First-principles data

Compound & Symmetry & Method & Remark & Result \\
\hline
Sr$_{8}$Y & I4/mmm & r2SCAN meta-GGA & - & unit cell volume 952.4 Å³; number of formula units Z 2; volume per atom 52.91 Å³ \\
Ga2AlAs3 & Imm2 & r2SCAN meta-GGA & - & volume of the conventional unit cell (Z = 2) 273.6 Å³ \\
Li$_{7}$Sn & Im$\bar{3}$m & DFT (PBE) & - & volume of the conventional unit cell 299.4 Å³; number of formula units Z 2 \\
Co$_{2}$HfSnO$_{6}$ & P2$_{1}$/c & r²SCAN+U+rVV10 & - & unit cell volume 220.6 Å³; number of formula units Z 2 \\
HfTiN$_{2}$ & P$\bar{6}$m2 & DFT (PBEsol) & - & volume of the unit cell 41.76 Å³; number of formula units Z 1 \\
CuFeO(AsO$_{4}$) & C2/c & r²SCANh & - & unit-cell volume (Z = 4) 364.5 Å³ \\
ThCr2Si2-type LaPd$_{2}$As$_{2}$ & - & SevenNet-l3i5 (machine-learned potential) & - & volume of the unit cell 199.6 Å³; number of formula units Z 2; volume per atom 19.96 Å³ \\
CaMoB$_{4}$ & P6/mmm & r2SCAN meta-GGA & - & volume of the conventional unit cell (6 atoms) 60.12 Å³ \\
YSmCuO$_{4}$ & I4mm & MACE-MPA-0 (machine-learned potential) & - & unit cell volume (14 atoms) 182.9 Å³; volume per atom 13.06 Å³ \\
Zr$_{3}$TiZn$_{4}$ & P4/mmm & r2SCAN meta-GGA & - & volume of the conventional unit cell (8 atoms) 140.6 Å³ \\
La$_{2}$NiGa & P4/mmm & r2SCAN meta-GGA & - & unit cell volume 97.79 Å³; number of formula units Z 1 \\
Zr$_{3}$RuFe$_{2}$ & P4/mmm & PET-OMat-S (machine-learned potential) & - & unit cell volume (Z = 1) 98.85 Å³ \\
NiLi$_{7}$ & Fm$\bar{3}$m & r2SCAN meta-GGA & - & unit cell volume (32 atoms) 521.4 Å³ \\
UCo$_{5}$Si$_{3}$ & P4/mmm & PET-OMat-S (machine-learned potential) & - & cell volume V (9 atoms) 115.5 Å³ \\
SrMg$_{2}$Bi$_{2}$ & P$\bar{3}$m1 & SevenNet-l3i5 (machine-learned potential) & - & volume of the unit cell (Z = 1) 164.6 Å³; volume per atom 32.92 Å³ \\
BaSrHfTiO$_{6}$ & P4/nmm & SevenNet-0 (machine-learned potential) & - & cell volume 273.4 Å³; number of atoms in the cell 20 \\
ScPdGa$_{5}$ & P4/mmm & DFT-LDA & - & unit cell volume (7 atoms) 114.6 Å³ \\
Fe$_{3}$CoMn$_{2}$ & P4/mmm & SevenNet-l3i5 (machine-learned potential) & - & volume of the unit cell (6 atoms) 65.01 Å³; volume per atom 10.84 Å³ \\
SrCu$_{2}$O$_{2}$ & I4$_{1}$/amd & rigid-ion Morse (force field) & doubtful: it relaxed to a cell whose proportions differ from the given one's by over 8% & conventional cell volume 273.3 Å³; number of formula units Z 4 \\
Ga$_{10}$Sb$_{7}$PAs$_{2}$ & Pm & PET-MAD-S 1.6 (machine-learned potential) & - & volume of the unit cell 535.0 Å³; number of formula units Z 1; volume per atom 26.75 Å³ \\
cubic double perovskite lead magnesium tungstate & - & DFT-LDA & - & volume of the unit cell (Z = 4) 489.1 Å³ \\
ZrNbAlC & P$\bar{3}$m1 & r2SCAN meta-GGA & - & volume of the unit cell (8 atoms) 127.5 Å³ \\
PtPd$_{3}$ & Pmm2 & BEEF-vdW & - & cell volume (Z = 1) 63.35 Å³ \\
Cu$_{4}$ZnCdPb$_{2}$Te$_{8}$ & Amm2 & PET-OMat-S (machine-learned potential) & - & unit cell volume (32 atoms) 993.4 Å³ \\
BeHg4Se3Te2 & Imm2 & PET-OMAD-S (machine-learned potential) & - & volume of the unit cell (Z = 2) 565.7 Å³ \\
CaMg$_{9}$Ga$_{3}$ & C2/m & r2SCAN meta-GGA & - & unit-cell volume (Z = 2) 563.2 Å³; volume per atom 21.66 Å³ \\
NbB$_{12}$ & Fm$\bar{3}$m & DFT (PBEsol) & - & volume of the unit cell (52 atoms) 391.3 Å³ \\
monoclinic bismuth manganite & C2/c & HSE06 hybrid DFT & - & unit cell volume 500.4 Å³; number of formula units Z 8 \\
UCl₃F & C2/m & r²SCAN+rVV10 & - & cell volume V 466.8 Å³; number of formula units Z 4; volume per atom 23.34 Å³ \\
MgSbTe2Br & C2/m & DFT (PBEsol) & - & unit cell volume 611.1 Å³; number of atoms in the cell 20 \\
Th$_{10}$Hf$_{5}$TiO$_{32}$ & P2 & r2SCAN meta-GGA & - & unit-cell volume 660.5 Å³; number of formula units Z 1 \\
PoO$_{2}$ (polonium dioxide) & Pbca & r2SCAN meta-GGA & - & cell volume V 362.6 Å³; number of formula units Z 8; volume per atom 15.11 Å³ \\